Calculated properties

[r2SCAN meta-GGA] Ca2Cu2Zn [Immm, no. 71]: CIELAB lightness L* = 87, a* = -2, b* coordinate in CIELAB colour space = 9, C* value in CIELAB color space = 9
[r2SCAN meta-GGA] ScZr4In5 [P4/mmm]: CIELAB lightness L* = 74, a* = 2, b* coordinate in CIELAB colour space = 0.00, C* value in CIELAB color space = 2
[r2SCAN meta-GGA] Yb3Si5 [P-62m]: CIELAB lightness L* = 76, a* = -2, b* coordinate in CIELAB colour space = -3, C* value in CIELAB color space = 4
[r2SCAN meta-GGA] Y2Pd3Ag4 [C2/m, no. 12]: CIELAB lightness L* = 72, a* = -2, b* coordinate in CIELAB colour space = -1, C* value in CIELAB color space = 2
[r2SCAN meta-GGA] V2W2Mo5 [P-1, no. 2]: CIELAB lightness L* = 80, a* = 1, b* coordinate in CIELAB colour space = 1, C* value in CIELAB color space = 1
[r2SCAN meta-GGA] Ca2PdZn5 [Cmcm]: CIELAB lightness L* = 89, a* = -1, b* coordinate in CIELAB colour space = 3, C* value in CIELAB color space = 3
[r2SCAN meta-GGA] ScAgGa2 [Pnma]: CIELAB lightness L* = 81, a* = -2, b* coordinate in CIELAB colour space = 1, C* value in CIELAB color space = 2
[r2SCAN meta-GGA] LaMgPd [Pnma, no. 62]: CIELAB lightness L* = 79, a* = 0.00, b* coordinate in CIELAB colour space = 7, C* value in CIELAB color space = 7
[r2SCAN meta-GGA] ZrNb5 [Cmmm, no. 65]: CIELAB lightness L* = 78, a* = 4, b* coordinate in CIELAB colour space = 0.00, C* value in CIELAB color space = 4
[r2SCAN meta-GGA] LaAg2GaAl [P4/nmm, no. 129]: CIELAB lightness L* = 80, a* = -2, b* coordinate in CIELAB colour space = 8, C* value in CIELAB color space = 8
[r2SCAN meta-GGA] ZrFe4Al [F-43m, no. 216]: CIELAB lightness L* = 80, a* = -1
[r2SCAN meta-GGA] RhSi4 [P3121, no. 152]: CIELAB lightness L* = 78, a* = 0.00, b* coordinate in CIELAB colour space = -1, C* value in CIELAB color space = 1